Computed values

r2SCAN run on Ba2Cu2IrO6 [R-3m] (remark: has imaginary modes; without LO-TO splitting) finished: highest Γ-point phonon frequency = 679 1/cm
r2SCAN+rVV10 run on TaPt4S6Se4 [P3m1] finished: formation energy from the elements = -0.59 eV per atom
r2SCAN+rVV10 run on YNaKCl5 [C2/c, No. 15] finished: formation energy from the elements = -2.43 eV per atom
r2SCAN+rVV10 run on Cmcm SrSn(010)/R3m InSe(0001) junction finished: shortest distance across the interface = 3.21 Å, interface dipole = -1.85 eV
r2SCAN run on PdZr2C [Cmcm, No. 63] finished: formation energy from the elements = -0.81 eV per atom
r2SCAN+U run on NiBaO2 [Cmcm, No. 63], temperature: 300 finished: lattice thermal conductivity along the c axis at 300 K (BTE, r2SCAN+U) = 11.96 W/m-K
r2SCAN run on Al2Mg2CaN4 [Cm, No. 8] finished: position of the strongest Raman peak = 203 1/cm, Raman peak area percent (strongest line) = 20, Raman scattering efficiency of the most intense mode = 88 ×10⁻⁹ per cm per sr, Raman efficiency summed over all modes = 440 ×10⁻⁹ per cm per sr, average high-frequency dielectric constant ε∞ = 4.76
r2SCAN+rVV10 with HSE06 band edges run on P63/mmc WS2(0001) on I-42d AgAlTe2(103) finished: hole barrier from WS2 into AgAlTe2 = -0.19 eV, electron barrier from AgAlTe2 into WS2 = -0.65 eV
r2SCAN with spin–orbit coupling run on Ca2SrO3 [P-3m1, No. 164], valence-band holes finished: maximum power factor divided by relaxation time at 300 K = 20 ×10¹⁰ W/(m K² s), maximum power factor divided by relaxation time at 600 K = 53 ×10¹⁰ W/(m K² s), maximum power factor divided by relaxation time at 900 K = 77 ×10¹⁰ W/(m K² s)
r2SCAN with HSE06 band edges run on LiNbO3-type zinc metatitanate [R3c, No. 161], Li_Zn center, in the growth environment that most promotes this defect finished: E_f(q = -1, EF = E_VBM) = 2.33 eV
r2SCAN run on Pt on 3C-SiC(110) finished: interfacial energy γ = -0.66 J m-2
r2SCAN+rVV10 run on La4RhTe2Se [P2/m] finished: resistivity × MFP, worst axis = 52.1 ×10⁻¹⁶ Ω m²
r2SCAN run on GaIr2Ni5Si2 [P4/mbm, No. 127] finished: dNN(Ni–Si) = 2.31 Å, dNN(Ir–Si) = 2.35 Å, dNN(Ni–Ga) = 2.51 Å
r2SCAN run on Sc4MgS5 [I4/m, No. 87] finished: formation energy from the elements = -1.99 eV per atom
r2SCAN run on Pd6PtIn2 [Fmmm] finished: C_abs/V of a small sphere in water (400–700 nm) = 21 μm²/μm³, C_abs/V of a small sphere in water (700–1350 nm) = 4.6 μm²/μm³
r2SCAN+rVV10 run on MnBa2S3 [Pnma, No. 62] finished: B/G ratio = 1.75, speed of longitudinal sound waves = 4.40 km s⁻¹, sound velocity vT (shear mode) = 2.51 km s⁻¹, mean acoustic wave velocity = 2.79 km s⁻¹, θ_Debye = 277 K, minimum lattice thermal conductivity = 0.58 W/m-K
r2SCAN run on Zn3Tl2Se4 [Pmc21, No. 26] finished: D_calc = 6.74 g/cc, formation energy ΔEcp relative to the most competing phases = 84 meV atom⁻¹, cohesive energy (E_coh) = 2.71 eV per atom
HSE06 run on ordered Ba0.25Sr0.5Ca0.25Cl2 [Pmmm, No. 47] finished: computed energy gap = 6.59 eV
r2SCAN+rVV10 run on EuCaRb2Sb2 [P-4m2, No. 115] finished: V/N = 41.7 Å³/atom
r2SCAN run on InNiMg2 [P4/mmm, No. 123] finished: dNN(Mg–Ni) = 2.64 Å, closest In–In contact distance = 3.08 Å
r2SCAN run on Y2Zn7In [P-4m2] finished: DOS(EF) = 0.46 per eV per atom
DD-RSH-CAM run on Ti3Ba4O10 [Fmm2, No. 42], O_i center finished: (3+/2+) level relative to the valence band maximum = 0.68 eV, (3+/2+) level's depth below the conduction band minimum = 4.29 eV, (2+/0) level relative to the valence band maximum = 1.01 eV, (2+/0) level's depth below the conduction band minimum = 3.96 eV, (0/2-) level relative to the valence band maximum = 3.09 eV, (0/2-) level's depth below the conduction band minimum = 1.88 eV
vdW-DF3-opt2 run on NbAlCN [P-6m2, No. 187] finished: computed energy gap = 0.00 eV
r2SCAN run on europium(II) metaborate [C2/c, No. 15], Vac_B^0 center finished: change in total supercell magnetisation on introducing a vacancy = -3 μ_B
rVV10 run on ZnPbSi4N2 [P-6m2] finished: V/N = 17.1 Å³/atom
PET-OMAD-S (machine-learned potential) run on PbSn2SiO8 [Cmm2, No. 35] finished: frequency of the lowest Γ-point optical mode (negative values denote imaginary frequencies) = 85.40 1/cm, average κL at 300 K = 12.35 W/m-K, mean phonon thermal conductivity κph at 300 K, excluding phonon-isotope scattering = 12.52 W/m-K
PBEsol run on Zn2HgSSe2 [P3m1, No. 156] finished: elastic stiffness c44 = 20.48 GPa, polycrystalline Poisson's ratio ν (Hill average) = 0.337, longitudinal acoustic velocity (polycrystalline average) = 3.843 km s⁻¹, aggregate shear-wave velocity VS = 1.906 km s⁻¹, θD from the mean sound velocity = 223.2 K
HSE06 run on InGaN2 [I-42d], interstitial Ga (remark: further charges may be stable) finished: (3+/2+) level relative to the valence band maximum = 1.41 eV, (3+/2+) level's depth below the conduction band minimum = 0.09 eV, (2+/+) level relative to the valence band maximum = 1.46 eV, (2+/+) level's depth below the conduction band minimum = 0.04 eV, (+/0) level relative to the valence band maximum = 1.49 eV, (+/0) level's depth below the conduction band minimum = 0.01 eV
r2SCAN with HSE06 band edges run on scandium(III) selenide [Fddd, No. 70], Vac_Sc center, 16g site at (0.12, 0.12, 0.38), under growth conditions most favorable to the defect (remark: further charges may be stable) finished: E_f(q = +1, EF = E_VBM) = 1.84 eV, E_f(q = -1, EF = E_VBM) = 2.52 eV, E_f(q = -3, EF = E_VBM) = 3.48 eV
PET-OMat-S (machine-learned potential) run on ordered ZrNbSn0.25Ge0.75 [Amm2, No. 38] finished: formation energy from the elements = -0.60 eV per atom
r2SCAN run on AlAg3Sr4 [Pmm2, No. 25] finished: Sr-4d N(EF) per eV per Sr atom = 0.74, Ag-4d N(EF) per eV per Ag atom = 0.038, Al-3p N(EF) per eV per Al atom = 1.34
r2SCAN+U run on ordered La2NiHf0.5Ti0.5O6 [P-1, No. 2] finished: formation energy from the elements = -3.29 eV per atom